r2SCAN meta-GGA predicts that MgZr3Cu4 (#139) has a quadrupole coupling size (Cu) of 6.01 MHz and a highest NQR line (Cu) of 3.01 MHz. r2SCAN+rVV10 gives PbSe2 (Pa-3) a field gradient Vzz (Pb) of 1.65 ×10²¹ V/m², a field gradient's asymmetry (Pb) of 0.00, a field gradient Vzz (Se) of 50.2 ×10²¹ V/m² and a field gradient's asymmetry (Se) of 0.00. r2SCAN+rVV10 gives an AlGaN2(100) (Pmc2_1) [wurtzite (11-20)]/GaP(110) (F-43m) junction a work of separation of 1.39 J/m², a shortest distance across of 1.79 Å and an interface dipole of -0.33 eV. r2SCAN meta-GGA gives Sc4MgAg2Zn (#166) a shear modulus of 33.6 GPa, a Young's modulus of 87.8 GPa, a Poisson ratio of 0.31, a density of 4.97 g/cm³, a hydrostatic bulk modulus of 75.8 GPa and a universal anisotropy index of 1.1. r2SCAN meta-GGA gives the (101) facet of SrRu2Ge2 (#139) (a half-occupied layer of Sr termination above Ru) a tensile surface stress averaged over directions of 1.1 N/m. r2SCAN meta-GGA gives TiFeAl (#62) an energy of formation of -0.29 eV per atom. HSE06 hybrid DFT predicts that SrScO(AsO4) (C2/c) has an electronic permittivity of 3.23, a refractive index of 1.80, a birefringence of 0.118, a reflectance below the gap of 0.081 and an electronic polarisability of 11.2 Å³ per formula unit. r2SCAN+rVV10 predicts that La4BiCl5 (#12) has a computed band gap with spin-orbit coupling of 0.00 eV. r2SCAN+rVV10 predicts that a Pt-for-Cu substitution (next to 5 In and 9 Ni) in Ni5Cu3In4 (#156) (on 1 of 9 sublattice sites) has a substitution energy of -0.60 eV. r2SCAN meta-GGA gives Na2RuZnC6N6 (Fm-3m) an energy of formation of -0.09 eV per atom. PET-OMat-S (machine-learned potential) predicts that MnFe4Co4Ni (P4mm) (remark: without LO-TO splitting) has a top optical phonon of 294 cm⁻¹. DFT-LDA predicts that CdZnSn (P63mc) has a density of states within about 0.2 eV of the Fermi level of 0.390 states/eV per atom.